Simulation summary

| crystal | symmetry | case | experiment | functional | remark | result |
|---|---|---|---|---|---|---|
| InP | - | P-site vacancy paired with P-site S (V_P–S_P) | - | HSE | the host may rearrange around S_P–v_P(0) | binding energy of the complex (positive = bound) for S_P⁺¹ + V_P⁻¹ -> (S_P-V_P)⁰ 0.41 eV |
| ZnGa2Te4 | I-42m | - | ZnGa2Te4 (phase not stated): density = 5.67 g/cm³ (defect chalcopyrite structure uncertain) | r2SCAN+rVV10 | - | volumetric mass density 5.67 g cm⁻³; energy relative to competing phases 7 meV atom⁻¹; E_coh 2.98 eV atom⁻¹ |
| Ba2ScAlS5 | Cmc21 | evaluated at temperature T = 600 K | - | r2SCAN+rVV10 | - | lattice thermal conductivity (κl) along [100] 2.3 W/mK; lattice thermal conductivity along [010] 0.80 W/mK; lattice thermal conductivity κl in the c direction 1.0 W/mK |
| Si | - | substitutional C paired with substitutional As (C_Si–As_Si) | - | HSE | - | binding energy of the complex (positive = bound) for p-type limit, EF = Ev -0.57 eV; binding energy of the complex (positive = bound) for EF = Ev + Eg/2 -0.57 eV; binding energy of the complex (positive = bound) for n-type limit, EF = Ec 0.15 eV; binding energy of the complex (positive = bound) for neutral defects -0.08 eV |